(100)-oriented Ca2SnGe2 surface (P4/mbm), terminated by Ca over Ge by r2SCAN → outward displacement of the outermost Ca atoms relative to the slab centre -0.31 Å
Co2PdPt5 (I4/mmm), uniaxial [001] strain of +2.4% by MS0 → mean density of states in a window of roughly ±0.2 eV centred on EF 1.462 states/eV per atom, spin polarization P close to the Fermi level -55.29 %, largest local spin magnetic moment μ_spin 2.272 μ_B
MoGaGe (Fdd2) by r2SCAN → elastic shear modulus 104 GPa, tensile modulus 259 GPa
Cu2MnAlTe4 (I-42m) by r2SCAN+rVV10 → resistivity–mean free path product along the worst axis 38.8 ×10⁻¹⁶ Ω m², current spin polarization 100 %
CuPt-ordered Ga2AsP, conduction-band electrons by r2SCAN+SOC → maximum PF/τ at 300 K with a Seebeck coefficient of at least 100 μV/K in magnitude 14 ×10¹⁰ W/(m K² s), maximum PF/τ at 600 K with a Seebeck coefficient of at least 100 μV/K in magnitude 70 ×10¹⁰ W/(m K² s)
Mn2VS6 (C2/m) by r2SCAN+rVV10 → DOS at EF 0.43 per eV per atom
SnO (001) (P4/nmm)/FeP2 (101) (Pnnm) interface by r2SCAN+rVV10 → interface separation energy 1.39 J m⁻², shortest distance across the interface 2.46 Å, interfacial dipole -1.36 eV
RbBi(SCN)4 (P21212) by r2SCAN (remark: signs depend on the cell's orientation) → r63 -8.59 pm/V, r52 -7.81 pm/V, r41 -3.30 pm/V
amorphous Hf54Ti24Zr22 oxide by r2SCAN+rVV10 (remark: a learned potential made the glass) → mean Born charge of Hf 5.15 e, mean Born charge of O -2.55 e, mean Born charge of Ti 4.84 e, mean Born charge of Zr 5.21 e
TaNbCo4Al6 (I4/mmm), +1% equibiaxial strain in (100) by BEEF-vdW → mean density of states in a window of roughly ±0.4 eV centred on EF 0.548 states/eV per atom, energy relative to the unstrained structure 2.228 meV/atom, average in-plane normal stress (+ tensile, − compressive) 2.774 GPa
2H graphite (C), dilute substitutional fluorine by r2SCAN+rVV10 → impurity solution energy relative to its pure element 5.10 eV, dissolution energy at saturation 7.64 eV, volume change -2.0 Å³ per solute atom, strongest solute–vacancy binding energy among neighboring sites 5.92 eV
BaAu5 (P6/mmm) by r2SCAN+rVV10 → net spin moment 0.00 μ_B/atom
beta-Si3N4, phosphorus atom occupying a silicon lattice site complexed with a silicon monovacancy by HSE06 (remark: the host may rearrange around P_Si–v_Si(0); the host may rearrange around P_Si–v_Si(-1); P_Si–v_Si can rearrange into a lower defect) → transition level ε(-/0) measured from the VBM 1.26 eV, transition level ε(-/0) measured down from the CBM 4.52 eV
HgSn3SbP (P21/m) by r2SCAN+rVV10 → total DOS at the Fermi energy calculated with SOC 0.32 per eV per atom
AuCu2Zn (I-4m2), (100) surface, 5.6 Å film by PBEsol → WF 4.64 eV
Sr3WO6 (R-3), neodymium atom occupying a strontium lattice site, Δμ at the growth limit of lowest defect ΔHf by r2SCAN with HSE06 band edges (remark: further charges may be stable) → E_form (EF at midgap) -0.85 eV
CdZn2Se3 (P3m1), 1.5 GPa by PET-OMAD-S (machine-learned potential) → atomic volume 23.6 Å^3/atom
BaYb2CoO5 (Pnma) by r2SCAN+U → average Bader charge of Ba 1.54 e, average Bader charge of Yb 2.09 e, average Bader charge of Co 1.27 e, average Bader charge of O -1.40 e
famatinite Cu3SbS4 (I-42m), dilute Mn solute by r2SCAN (remark: it replaces Sb) → dissolution energy at saturation 0.10 eV, volume change -12.1 Å³ per solute atom, impurity magnetic moment 3.7 μ_B
CuZnGaF6 (P-31c) by r2SCAN → ε′(633 nm) 2.6, dielectric loss factor ε″ at 633 nm wavelength 0.43
DyFe3(BO3)4 (P3121) by r2SCAN+U → ratio of bulk modulus to shear modulus 2.38, longitudinal wave velocity 7.40 km s⁻¹, speed of sound (transverse waves) 3.84 km s⁻¹, average sound speed v_avg 4.30 km s⁻¹, Debye temp. 596 K, minimum lattice thermal conductivity κ_min 1.8 W/m·K
C7H14ClNO6 (P-1) by r2SCAN+rVV10 → electron effective mass at 28° from the normal to the bc plane 15 m₀, effective mass of electrons at an angle of 11° to [101] 29 m₀
(111)-oriented Rh5BeAl4 surface (P4/mmm) by r2SCAN → WF 4.72 eV
Sr2CuGa (P21/m) by r2SCAN → strontium 4d density of states at the Fermi energy per eV per strontium atom 0.44, copper 3d density of states at the Fermi energy per eV per copper atom 0.077, gallium 4s density of states at the Fermi energy per eV per gallium atom 0.016, gallium 4p density of states at the Fermi energy per eV per gallium atom 0.74